Calculated properties

FeCo$_{2}$Pd (P4mm) by PBEsol (remark: another spin order may be lower) -> total spin moment 6.56 μB/formula unit
LiGa$_{2}$Al$_{3}$O$_{8}$ (P4$_{3}$32) by r2SCAN -> total spin moment 0.00 μB/formula unit
Zr$_{4}$TiN$_{5}$ (I4/m) by r2SCAN -> total spin moment 0.00 μB/formula unit
Mg(C$_{2}$H$_{3}$O$_{2}$)$_{2}$·2H$_{2}$O (C2/c) by r2SCAN+rVV10 -> total spin moment 0.00 μB/formula unit
Cs$_{2}$NiCl$_{5}$ (I4mm) by PBEsol+SOC (remark: another spin order may be lower) -> total spin moment 1.00 μB/formula unit
arsenolite (As$_{4}$O$_{6}$) by r2SCAN -> total spin moment 0.00 μB/formula unit
CuFe (R$\bar{3}$m) by PBE (remark: another spin order may be lower) -> total spin moment 2.52 μB/formula unit
FeCo$_{2}$Ir$_{5}$ (I4/mmm) by r2SCAN -> total spin moment 0.00 μB/formula unit
SnSi$_{3}$O$_{8}$ (P3$_{2}$21) by HSE06 -> total spin moment 0.00 μB/formula unit
Ga$_{2}$AlS$_{3}$Cl$_{3}$ (Pc) by PBE -> total spin moment 0.00 μB/formula unit
UCuSb2 (P4/nmm) by PBEsol (remark: another spin order may be lower) -> total spin moment 2.33 μB/formula unit
Ba$_{2}$Sr$_{2}$V$_{3}$O$_{10}$ (Fmm2) by PBE+U (remark: another spin order may be lower) -> total spin moment 2.99 μB/formula unit
Pd$_{6}$Au$_{2}$B (P$\bar{3}$m1) by r2SCAN -> total spin moment 0.00 μB/formula unit
Nd2Ti2O7 (P21) by r2SCAN (remark: 4f moments left out) -> total spin moment 0.00 μB/formula unit
Np2Ti2O5S2 (I4/mmm) by r2SCAN -> total spin moment 8.00 μB/formula unit
V$_{5}$CrRu$_{10}$B$_{4}$ (P4/m) by PBE (remark: another spin order may be lower) -> total spin moment 0.78 μB/formula unit